Calculated properties

formula & symmetry & theory & field gradient Vzz (Al) [×10²¹ V/m²] & field gradient's asymmetry (Al) & quadrupole coupling size (Al) [MHz] & highest NQR line (Al) [MHz] \\
\hline
Mg5Ag6Al & Immm & r2SCAN & 0.27 & 0.72 & 0.943 & 0.261 \\